First-principles data

vdW-DF3-opt2 run on C2H6Se6 (P21/c), -1.5% uniaxial strain along [010] (remark: doubtful) finished: harmonic average of the effective mass of holes over crystal directions = 3.841 m_e
DFT (r2SCAN) run on orthorhombic SrSn₃Ti₄O₁₂ (#38) (remark: doubtful) finished: harmonic average of the effective mass of holes over crystal directions = 0.875 m_e
DFT (LDA) run on tetragonal AgZn₂AlTe₄ (#121) finished: harmonic average of the effective mass of holes over crystal directions = 0.194 m_e
TASK run on MgZn3S4 (P-43m) finished: harmonic average of the effective mass of holes over crystal directions = 0.534 m_e
r²SCAN+rVV10 run on monoclinic ordered SrHf₀.₅Zr₀.₅O₃ (#6) (remark: doubtful) finished: harmonic average of the effective mass of holes over crystal directions = 3.215 m_e
optB86b-vdW+U run on trigonal CaMn₂O₈ (#164) (remark: doubtful) finished: harmonic average of the effective mass of holes over crystal directions = 2.781 m_e
AK13 run on HfZrO6 (Pm) (remark: doubtful) finished: harmonic average of the effective mass of holes over crystal directions = 6.335 m_e
DFT (r2SCAN) run on PbHgSe2 (P3m1) (remark: doubtful) finished: harmonic average of the effective mass of holes over crystal directions = 0.646 m_e